TiIrCoAl (space group F-43m), at 8 GPa; PBEsol; wavenumber of the lowest-lying optical phonon at the Brillouin zone centre (negative if imaginary) 200.0 cm-1
K2La2SSe3 (space group #156); SevenNet-0+D3(BJ) (machine-learned potential); wavenumber of the lowest-lying optical phonon at the Brillouin zone centre (negative if imaginary) 32.77 cm-1
Li6NO5I (space group #216); vdW-DF2; wavenumber of the lowest-lying optical phonon at the Brillouin zone centre (negative if imaginary) 132.4 cm-1
SrNiF6 (space group #166), at 4 GPa; PET-OMAD-S (machine-learned potential); wavenumber of the lowest-lying optical phonon at the Brillouin zone centre (negative if imaginary) -50.03 cm-1
YRu2P2 (space group #139); r2SCAN; wavenumber of the lowest-lying optical phonon at the Brillouin zone centre (negative if imaginary) 95.94 cm-1
Ti4WMo3C4 (space group #160); PET-MAD-S 1.6 (machine-learned potential); wavenumber of the lowest-lying optical phonon at the Brillouin zone centre (negative if imaginary) 154.4 cm-1
YInSe2 (space group #166); r2SCAN; wavenumber of the lowest-lying optical phonon at the Brillouin zone centre (negative if imaginary) 43.21 cm-1
Sc3AlPb (space group #221); PBEsol; wavenumber of the lowest-lying optical phonon at the Brillouin zone centre (negative if imaginary) 25.45 cm-1
NaLi5H4At2 (space group #21); r2SCAN; wavenumber of the lowest-lying optical phonon at the Brillouin zone centre (negative if imaginary) -32.60 cm-1; average high-frequency dielectric constant 4.248; static refractive index n(0) averaged over directions 2.061
LaCoSi (space group #109), on the lattice of LaPdSi; r2SCAN; wavenumber of the lowest-lying optical phonon at the Brillouin zone centre (negative if imaginary) 47.28 cm-1
Ba4AlInSn2Sb2 (space group #6); PET-OMAD-S (machine-learned potential); wavenumber of the lowest-lying optical phonon at the Brillouin zone centre (negative if imaginary) 43.75 cm-1
Ta3Mo3Pt2 (space group #155); PBEsol; wavenumber of the lowest-lying optical phonon at the Brillouin zone centre (negative if imaginary) 86.84 cm-1
TaWB (space group #63); HSE06; wavenumber of the lowest-lying optical phonon at the Brillouin zone centre (negative if imaginary) 131.5 cm-1
GaB2NAs2 (space group #156), at 1.5 GPa; PBEsol; wavenumber of the lowest-lying optical phonon at the Brillouin zone centre (negative if imaginary) 103.7 cm-1
Cd3SnSe4 (space group #121), +2% uniaxial strain along [100], other dimensions held; HSE06; wavenumber of the lowest-lying optical phonon at the Brillouin zone centre (negative if imaginary) 42.41 cm-1
MgCd2HgTe4 (space group #111), at 3 GPa; MACE-MPA-0 (machine-learned potential); wavenumber of the lowest-lying optical phonon at the Brillouin zone centre (negative if imaginary) 11.91 cm-1
Zr2Co2NiIr (space group C2/m); PBEsol; wavenumber of the lowest-lying optical phonon at the Brillouin zone centre (negative if imaginary) 44.16 cm-1
Pt2CuGa (space group Cmmm); PET-MAD-S 1.6 (machine-learned potential); wavenumber of the lowest-lying optical phonon at the Brillouin zone centre (negative if imaginary) -31.06 cm-1
Ga2Al5P7 (space group #160); PBEsol; wavenumber of the lowest-lying optical phonon at the Brillouin zone centre (negative if imaginary) 51.22 cm-1
V4WC4 (space group #87); PET-OMAD-S (machine-learned potential); wavenumber of the lowest-lying optical phonon at the Brillouin zone centre (negative if imaginary) 75.52 cm-1
ZrRu3Si2 (space group #191); BEEF-vdW; wavenumber of the lowest-lying optical phonon at the Brillouin zone centre (negative if imaginary) -35.58 cm-1
Ga3Al2P2Sb3 (space group #160), on the lattice of Ga3Al2As2Sb3; SevenNet-0 (machine-learned potential); wavenumber of the lowest-lying optical phonon at the Brillouin zone centre (negative if imaginary) 34.46 cm-1
In2Te5 (diindium pentatelluride) (space group #12); LDA; wavenumber of the lowest-lying optical phonon at the Brillouin zone centre (negative if imaginary) 33.73 cm-1
Ba2PdCuAl6 (space group #166); PBEsol; wavenumber of the lowest-lying optical phonon at the Brillouin zone centre (negative if imaginary) 54.60 cm-1